According to MACE-MPA-0 (machine-learned potential), Zn2SnGeO6 (R3) has a unit-cell volume (hexagonal axes, 30 atoms) of 324.4 Å³.
At the PBEsol level, HfMoB<sub>2</sub> (No. 38) shows a unit-cell volume (Z = 2) of 89.77 Å³.
At the AM05 level, ZrW<sub>2</sub>VSi<sub>4</sub> (No. 6) shows a unit-cell volume (8 atoms) of 115.6 Å³ and a volume per atom of 14.45 Å³.
According to r²SCAN, Fe<sub>10</sub>B<sub>4</sub>GaGe (No. 97) has a unit-cell volume (Z = 2) of 329.1 Å³ and a volume per atom of 10.28 Å³.